DFT results

Compound; Space group; Case; Theory; Result
ScMn6Fe6; Immm; -; r²SCAN; "mean Bader charge (Sc) 1.58 e; mean Bader charge (Mn) 0.16 e; mean Bader charge (Fe) -0.42 e"
VFe; Pm-3m; -; r²SCAN; "highest phonon frequency 302 cm-1; mean phonon frequency 208 cm-1; Debye temperature of the mean phonon frequency 399 K; widest phonon gap 0 cm-1; zero point energy 38.7 meV/atom; isochoric specific heat at 298 K 0.428 J/(g K)"
Y12Rh6Sn; Im-3; -; r²SCAN; "nearest neighbours (Rh–Rh) 2.50 Å; nearest neighbours (Y–Rh) 2.66 Å; nearest neighbours (Y–Sn) 3.55 Å"
ZnBe3Te4; P-43m; temperature: 300, mass of: Zn, mass: 9.0; Boltzmann equation in r2SCAN, with Zn's mass set to 9; "mean lattice thermal conductivity at 300 K by the Boltzmann equation in r2SCAN, with one element's mass changed 39.39 W/(m K); lattice thermal conductivity in its best direction at 300 K by the Boltzmann equation in r2SCAN, with one element's mass changed 39.39 W/(m K); lattice thermal conductivity in its worst direction at 300 K by the Boltzmann equation in r2SCAN, with one element's mass changed 39.39 W/(m K); ratio of the best direction's lattice thermal conductivity to the worst's at 300 K by the Boltzmann equation in r2SCAN, with one element's mass changed 1.00; mean lattice thermal conductivity with one isotope of each element at 300 K by the Boltzmann equation in r2SCAN, with one element's mass changed 53.40 W/(m K); mean width of the phonons, as a share of their frequency, at 300 K by the Boltzmann equation in r2SCAN, with one element's mass changed 0.40 %"
LaFeNi; Imma; -; r²SCAN; "field gradient Vzz (La) -6.08 ×10²¹ V/m²; field gradient's asymmetry (La) 0.53; quadrupole coupling size (La) 30.3 MHz; highest NQR line (La) 6.31 MHz; field gradient Vzz (Ni) -2.53 ×10²¹ V/m²; field gradient's asymmetry (Ni) 0.10"
CdHg3S4; I-42m; fluorine-for-sulfur substitution (F_S); HSE06; "transition level above valence band (+1/0) 0.82 eV; transition level below conduction band (+1/0) 0.00 eV"
Co2Ru4NbTa; I4/mmm; -; SevenNet-0 (machine-learned potential); lowest optical phonon at the zone centre (negative if imaginary) 27.40 cm⁻¹
Rb4MnBr6; R-3c; -; r2SCAN+U+rVV10; "mean Bader charge (Rb) 0.84 e; mean Bader charge (Mn) 1.35 e; mean Bader charge (Br) -0.79 e"